Calculated properties

* rhombohedral Ta₂W₄Ti in #166: EAM (force field) unit cell volume (hexagonal axes) 350.2 Å³, number of formula units Z 3
* MgZr6Al in P4/mmm: EAM (force field) unit cell volume 179.6 Å³, number of atoms in the cell 8
* orthorhombic CsNa₂AuS₂ in #58: r2SCAN+rVV10 unit cell volume (12 atoms) 354.1 Å³
* Rb2Au2PuSe4 in C2/m: r2SCAN+rVV10 unit cell volume 488.7 Å³, number of formula units Z 2
* ZrTi3N2 in Amm2: DFT (PBE) unit cell volume 160.5 Å³, number of atoms in the cell 12
* orthorhombic CsI₂F₃ in #63: r2SCAN+rVV10 unit cell volume (24 atoms) 703.0 Å³
* MnCoSn in I4mm: DFT (PBEsol) unit cell volume 86.54 Å³, number of formula units Z 2
* orthorhombic BaZrPo₃ in #62: r2SCAN+rVV10 unit cell volume 717.2 Å³, number of atoms in the cell 20
* Ru2Pt in I4/mmm: HSE06 hybrid DFT unit cell volume 83.16 Å³, number of formula units Z 2, volume per atom 13.86 Å³
* trigonal MgZn₂S₃ in #156: optPBE-vdW unit cell volume 127.8 Å³, number of formula units Z 1
* PdAg4Zn5 in P4/mmm: r2SCAN meta-GGA unit cell volume (10 atoms) 151.9 Å³
* orthorhombic AgPSe in #62: r2SCAN meta-GGA unit cell volume (Z = 4) 273.7 Å³
* Pb2ZnH6 in I4/mmm: DFT (PBEsol) unit cell volume 201.4 Å³, number of formula units Z 2
* Ti2SnO6 in C2/m: B3LYP unit cell volume 214.7 Å³, number of formula units Z 2, volume per atom 11.93 Å³
* double perovskite Ca₂ScTaO₆: r2SCAN meta-GGA unit cell volume 243.8 Å³, number of formula units Z 2
* rhombohedral LiNbSe₃ in #161: SCAN+rVV10 unit cell volume (hexagonal axes, 30 atoms) 661.7 Å³